DFT results

Sr4ZrN4 in P-1 by HSE06 + SOC → undoped carriers of each sign (900 K) 2e+15 per cm³
Ba4Cu3TiO9 in Pm-3n by DFT (r2SCAN) → shear modulus 63.0 GPa, Young's modulus 163 GPa, Poisson ratio 0.29, density 6.33 g/cm³, hydrostatic bulk modulus 131 GPa, universal anisotropy index 0.01
AgNi4Zr(110) slab in No. 216, top layer ZrNi2Ag, then 2 Ni by DFT (r2SCAN) → work function 4.08 eV
SnPb3O8 in No. 71 by DFT (r2SCAN) → theoretical band gap 0.00 eV